Computed values

Crystal  Space group  Theory  Remark  Result
cubic Ga₄P₃Bi  #215  HSE06  -  unit cell volume (Z = 1) 182.9 Å³
monoclinic Ta₄WC₅  #12  PBEsol  -  unit-cell volume 215.9 Å³; number of atoms in the cell 20
Ba₆Ge₂₅ clathrate  -  r2SCAN+D3  -  cell volume (Z = 4) 3076 Å³
tetragonal ZrCr₂N₃  #139  PBE  not the ground state  unit-cell volume 123.6 Å³; number of atoms in the cell 12
cubic HfZrCr₄  #216  HSE03  -  volume of the conventional unit cell 350.4 Å³; number of formula units Z 4; volume per atom 14.60 Å³
monoclinic CoMnF₄  #8  r2SCAN+U  -  unit cell volume (36 atoms) 415.8 Å³
hexagonal Zr₅CuIn₃  #193  PBEsol  -  conventional cell volume (18 atoms) 373.5 Å³
Al2InP2As  Cm  PBE+D3  -  volume of the conventional unit cell (24 atoms) 555.0 Å³
monoclinic CuInSn₂SiN₄  #14  r2SCAN+rVV10  -  unit-cell volume (Z = 8) 1001 Å³
MgSiSb2  I-42d  PBEsol  -  unit cell volume (16 atoms) 477.7 Å³
chalcopyrite CuGaS₂  -  r2SCAN, at 300 K with vibrations  -  volume of the conventional unit cell 300.6 Å³; number of atoms in the cell 16
rhombohedral IrAuIn₄  #166  PET-MAD-S 1.6 (machine-learned potential)  -  unit cell volume (hexagonal axes) 405.7 Å³; number of atoms in the cell 18